DFT results

Formula; Space group; System; Method; Remark; Result; lab value
two-layer pseudowollastonite (CaSiO3); No. 15; Ca and Si on each other's sites, charge: 0; r2SCAN; ends as another defect, in which an exchanged atom lies far from the site that it was given; energy to exchange two nearby atoms 4.66 eV; -
Y3GaO; Pm-3m; -; r2SCAN; -; "electrons per atom (filled shells, Y 4d) 2.0; band centre from the Fermi level (filled shells, Y 4d) -2.38 eV; electrons per atom (filled shells, Ga 4s) 1.2; band centre from the Fermi level (filled shells, Ga 4s) -6.64 eV; electrons per atom (filled shells, Ga 4p) 2.5; band centre from the Fermi level (filled shells, Ga 4p) -2.18 eV"; -
CeTi2O6 (cerium titanium oxide); No. 15; electrons; HSE06 with spin–orbit coupling; The electrons are so heavy that they may hop rather than move in bands, which the calculation assumes; "highest power factor over relaxation time (300 K) 0.91 ×10¹⁰ W/(m K² s); highest power factor over relaxation time (600 K) 0.97 ×10¹⁰ W/(m K² s); highest power factor over relaxation time (900 K) 0.87 ×10¹⁰ W/(m K² s)"; -
PdRb2I2Br4; No. 139; -; HSE06 with spin–orbit coupling; -; "undoped Seebeck coefficient (600 K) -607 μV/K; undoped Seebeck coefficient (900 K) -449 μV/K"; -
Nb-Ir-Al compound Nb6Ir7Al16; No. 225; -; r2SCAN; -; "mean Bader basin volume (Nb) 16.6 Å³; mean Bader basin volume (Ir) 34.6 Å³; mean Bader basin volume (Al) 6.2 Å³"; -
InAlS3 (indium aluminum sulfide); No. 36; -; r2SCAN+rVV10; -; "quadrupole coupling size (Al) 3.04 MHz; highest NQR line (Al) 0.902 MHz"; -
ordered Hf0.5Zr0.5Si; No. 11; -; r2SCAN; -; "interband ε2 (0.5 eV) 61; interband ε2 (0.75 eV) 48; interband ε2 (1 eV) 39; interband ε2 (1.25 eV) 31; interband ε2 (1.5 eV) 26; interband ε2 (2 eV) 19"; -
CaRe2O8 (calcium rhenium oxide); No. 164; -; rVV10; -; lowest optical phonon at the zone centre (negative if imaginary) 68.34 cm⁻¹; -
pyrope (Al2Mg3Si3O12); -; -; vdW-DF2; -; bulk modulus 148 GPa; bulk modulus = 171 GPa (pyrope, isothermal, XRD compression)
AgK2As3Se6; No. 14; As monovacancy (V(As)), Wyck. 4e, frac. coords [0.39, 0.17, 0.51]; HSE06; -; "transition level above valence band (+1/-1) 0.93 eV; transition level below conduction band (+1/-1) 1.21 eV; transition level above valence band (-1/-3) 1.53 eV; transition level below conduction band (-1/-3) 0.61 eV"; -
ordered Mg0.75Cd0.25O; No. 47; +0.75% uniaxial deformation along [100]; DD-RSH-CAM; -; theoretical smallest direct gap 5.976 eV; -
AgHBrI; No. 6; -; PBEsol; doubtful; hole mass (harmonic mean over directions) 0.570 m_e; -
C6H16N2S4W; P-1; -; r2SCAN+rVV10; -; "energy above hull 43 meV/atom; cohesive energy 4.22 eV/atom; density 2.27 g/cm³; formation energy with spin-orbit coupling -0.288 eV/atom"; -
MgFe6As4 (magnesium iron arsenide); No. 187; -; r2SCAN; -; "shear modulus 44.5 GPa; Young's modulus 116 GPa; Poisson ratio 0.30; density 6.97 g/cm³; hydrostatic bulk modulus 97.8 GPa; universal anisotropy index 0.06"; -
MnIrGe (manganese iridium germanide); No. 189; -; r2SCAN with spin–orbit coupling; -; "magnetic anisotropy constant -7.01 MJ/m³; magnetic anisotropy energy -1.9 meV per magnetic atom"; -
SrRuZnH6 (strontium ruthenium zinc hydride); No. 160; cell parameters taken from SrRuCdH6; PET-OMat-S+D3(BJ) (machine-learned potential); -; lowest optical phonon at the zone centre (negative if imaginary) 61.08 cm⁻¹; -
InGa2AsBi2; I-4m2; -; MS-B86bl; -; energy of formation 0.0 eV/atom; -
fluorite-type SrCl2; -; -; rev-vdW-DF2; -; net moment 0.0 μB/atom; -
Zr2Mn3Ir; R-3m; -; r2SCAN with spin–orbit coupling; -; "magnetic anisotropy energy 0.80 meV per magnetic atom; magnetic anisotropy field 34 T; magnetic hardness parameter 7.70; bound on the energy product 17 kJ/m³; spin magnetisation 0.29 T"; -
L12 Al3Lu; -; -; r2SCAN with spin–orbit coupling; The undoped crystal's own electrons and holes change the coefficient by 10 μV/K or more up to 10²¹ per cm³ at 300 K, up to 10²¹ at 600 K and up to 10²¹ at 900 K, and the second set's often at heavier doping and lower temperature too. Those values, of which some even have their sign reversed, hang on the overlap, and on giving electrons and holes the same relaxation time. r2SCAN can close a real gap. HSE06 gives these bands no gap; "undoped Seebeck coefficient (300 K) 0 μV/K; undoped Seebeck coefficient (600 K) 0 μV/K; undoped Seebeck coefficient (900 K) 0 μV/K"; -
Pnma Ni2Si(101)/P6_3/mmc MnTe(0001) interface; -; -; r2SCAN+rVV10 with HSE06 band edges; this method failed a lab check: a barrier's change between two metals on one substrate; "electron barrier 0.994 eV; hole barrier 0.0715 eV"; -
CuCaSrO2Br2; No. 107; -; r2SCAN; -; mean spins with what they induce (Cu) 0.63 μB; -
HfZrMoN2 (hafnium zirconium molybdenum nitride); No. 8; -; MACE-MPA-0 (machine-learned potential); -; bulk modulus 233 GPa; -
Rb4NaZn3F12 (rubidium sodium zinc fluoride); No. 229; -; HSE06; -; theoretical gap of one spin 7.78 eV; -